Computed values

GGA-PBE predicts that NiAs-type TiS has a unit-cell volume of 59.52 Å³, a number of formula units Z of 2 and a volume per atom of 14.88 Å³.
GGA-PBEsol predicts that MgNiTi2O6 (magnesium nickel titanium oxide) [R3, rhombohedral] has a unit-cell volume (hexagonal axes) of 300.0 Å³ and a number of formula units Z of 3.
rev-vdW-DF2 gives intermetallic TiAuAl [F-43m, cubic] a conventional cell volume (12 atoms) of 224.2 Å³.
RPBE predicts that CdHg3SeTe3 [Pmm2, orthorhombic] has a unit cell volume of 298.8 Å³ and a number of formula units Z of 1.